DFT results

Q: What does r2SCAN give for cesium rubidium iodide (Cs₃RbI₄) in Im-3m?
A: The total spin moment is 0.00 μB/formula unit.